DFT results

r2SCAN with HSE06 band edges run on IrTe2/Ga2AsSb (110) interface (remark: this method failed its lab check) finished: electron barrier = 0.25 eV, hole barrier = 0.16 eV
DFT-HSE06 run on Ni-for-Ti substitution at the TiSi2(010)/Si(001) interface, TiSi2 in the C54 phase, 1.35×10¹⁴ atoms/cm² (remark: another sort of site lies lower; an idealized interface; the same calculation in r2SCAN failed its lab check) finished: electron barrier = 0.51 eV, hole barrier = 0.64 eV
r2SCAN+rVV10 with HSE06 band edges run on ThN (100) contact on SrSnO3 (010) (remark: this method failed a lab check: a barrier's change between two metals on one substrate) finished: electron barrier = -0.500 eV, hole barrier = 4.07 eV
r2SCAN+rVV10 with HSE06 band edges run on fcc Co (100) contact on SrZrN2 (10-14) (remark: this method failed a lab check: a barrier's change between two metals on one substrate) finished: electron barrier = -0.0830 eV, hole barrier = 1.23 eV